First-principles data

Q: What does r2SCAN give for hexagonal La$_{3}$IrIn$_{3}$Sn$_{2}$ [P$\bar{6}$2m]?
A: The partial DOS of La 5d states at E$_{F}$ per eV and La atom is 0.47, the partial DOS of La 4f states at E$_{F}$ per eV and La atom is 0.046, the partial DOS of Ir 5d states at E$_{F}$ per eV and Ir atom is 0.15, the partial DOS of In 5s states at E$_{F}$ per eV and In atom is 0.013, the partial DOS of In 5p states at E$_{F}$ per eV and In atom is 0.12 and the partial DOS of Sn 5s states at E$_{F}$ per eV and Sn atom is 0.009.